Simulation summary

francium platinum iodide (Fr₂PtI₆) (Fm-3m) by r2SCAN+rVV10 → mean Bader atomic volume of francium 41.8 Å3, mean Bader atomic volume of platinum 18.6 Å3, mean Bader atomic volume of iodine 45.0 Å3
ZnAlBS₄ (I-4) by DFT (r2SCAN) → mean Bader atomic volume of zinc 12.9 Å3, mean Bader atomic volume of aluminum 5.3 Å3, mean Bader atomic volume of boron 3.7 Å3, mean Bader atomic volume of sulfur 27.3 Å3
Bi2CuO4 (I4cm) by r2SCAN+U → mean Bader atomic volume of bismuth 23.2 Å3, mean Bader atomic volume of copper 10.1 Å3, mean Bader atomic volume of oxygen 13.1 Å3
VSb₃(PO₄)₆ (R3) by r2SCAN+U → mean Bader atomic volume of vanadium 7.8 Å3, mean Bader atomic volume of antimony 8.4 Å3, mean Bader atomic volume of phosphorus 2.7 Å3, mean Bader atomic volume of oxygen 15.8 Å3
Na2Cr2SbS6 (C2/m) by DFT (r2SCAN) → mean Bader atomic volume of sodium 9.5 Å3, mean Bader atomic volume of chromium 9.8 Å3, mean Bader atomic volume of antimony 16.9 Å3, mean Bader atomic volume of sulfur 28.3 Å3
titanium tantalum nitride (TiTa₃N₄) (Pm-3m) by DFT (r2SCAN) → mean Bader atomic volume of titanium 8.2 Å3, mean Bader atomic volume of tantalum 10.8 Å3, mean Bader atomic volume of nitrogen 10.6 Å3
intermetallic SrAgIn (Imm2) by DFT (r2SCAN) → mean Bader atomic volume of strontium 21.0 Å3, mean Bader atomic volume of silver 29.8 Å3, mean Bader atomic volume of indium 31.9 Å3
Sr4NCl5 (C2/m) by r2SCAN+rVV10 → mean Bader atomic volume of strontium 18.7 Å3, mean Bader atomic volume of nitrogen 25.0 Å3, mean Bader atomic volume of chlorine 34.7 Å3
palladium rhodium telluride (Pd₂RhTe₆) (C2/m) by r2SCAN+rVV10 → mean Bader atomic volume of palladium 18.0 Å3, mean Bader atomic volume of rhodium 17.8 Å3, mean Bader atomic volume of tellurium 31.2 Å3
C₉H₁₀ClN₃O₅Ru (P-1) by r2SCAN+rVV10 → mean Bader atomic volume of ruthenium 13.1 Å3, mean Bader atomic volume of carbon 8.9 Å3, mean Bader atomic volume of oxygen 17.0 Å3, mean Bader atomic volume of nitrogen 12.1 Å3, mean Bader atomic volume of hydrogen 5.6 Å3, mean Bader atomic volume of chlorine 31.6 Å3
silver gallium chloride (Ag₂GaCl₆) (C2/c) by r2SCAN+rVV10 → mean Bader atomic volume of silver 17.7 Å3, mean Bader atomic volume of gallium 11.1 Å3, mean Bader atomic volume of chlorine 28.0 Å3
SiTe₃ (Pnma) by r2SCAN+rVV10 → mean Bader atomic volume of silicon 15.9 Å3, mean Bader atomic volume of tellurium 39.1 Å3
Sr₅Mg₂Sb₅F (Cmcm) by r2SCAN+rVV10 → mean Bader atomic volume of strontium 20.4 Å3, mean Bader atomic volume of magnesium 8.0 Å3, mean Bader atomic volume of antimony 51.3 Å3, mean Bader atomic volume of fluorine 16.9 Å3
intermetallic Sc₆CoBi₂ (P-62m) by DFT (r2SCAN) → mean Bader atomic volume of scandium 14.4 Å3, mean Bader atomic volume of cobalt 36.4 Å3, mean Bader atomic volume of bismuth 41.3 Å3
YScPd2 (P4/mmm) by DFT (r2SCAN) → mean Bader atomic volume of yttrium 14.7 Å3, mean Bader atomic volume of scandium 11.7 Å3, mean Bader atomic volume of palladium 26.2 Å3
barium iridium tantalum oxide (Ba₄Ir₃TaO₁₂) (R-3m) by DFT (r2SCAN) → mean Bader atomic volume of barium 21.8 Å3, mean Bader atomic volume of iridium 11.9 Å3, mean Bader atomic volume of tantalum 9.0 Å3, mean Bader atomic volume of oxygen 12.1 Å3
Tm2OsB6 (Pbam) by DFT (r2SCAN) → mean Bader atomic volume of thulium 12.3 Å3, mean Bader atomic volume of osmium 15.8 Å3, mean Bader atomic volume of boron 8.8 Å3
strontium rhodium indium nitride (Sr₂RhInN) (P4/mmm) by DFT (r2SCAN) → mean Bader atomic volume of strontium 19.3 Å3, mean Bader atomic volume of rhodium 26.3 Å3, mean Bader atomic volume of indium 37.9 Å3, mean Bader atomic volume of nitrogen 13.8 Å3
platinum copper indium boride (Pt₄Cu₂In₂B) (I4/mmm) by DFT (r2SCAN) → mean Bader atomic volume of platinum 18.7 Å3, mean Bader atomic volume of copper 11.6 Å3, mean Bader atomic volume of indium 14.6 Å3, mean Bader atomic volume of boron 5.9 Å3
SrMg6Ni6 (Immm) by DFT (r2SCAN) → mean Bader atomic volume of strontium 18.1 Å3, mean Bader atomic volume of magnesium 7.1 Å3, mean Bader atomic volume of nickel 24.0 Å3
HfMn6GaGe5 (P6mm) by DFT (r2SCAN) → mean Bader atomic volume of hafnium 14.1 Å3, mean Bader atomic volume of manganese 11.5 Å3, mean Bader atomic volume of gallium 15.5 Å3, mean Bader atomic volume of germanium 16.9 Å3
C₁₁H₁₀AgF₃N₆O₃S (P-1) by r2SCAN+rVV10 → mean Bader atomic volume of fluorine 15.2 Å3
Sc4Nb2Ga3N3 (C2/c) by DFT (r2SCAN) → mean Bader atomic volume of scandium 10.4 Å3, mean Bader atomic volume of niobium 14.9 Å3, mean Bader atomic volume of gallium 24.0 Å3, mean Bader atomic volume of nitrogen 12.5 Å3
intermetallic HfVSn₄ (I4/mcm) by DFT (r2SCAN) → mean Bader atomic volume of hafnium 17.0 Å3, mean Bader atomic volume of vanadium 13.1 Å3, mean Bader atomic volume of tin 26.4 Å3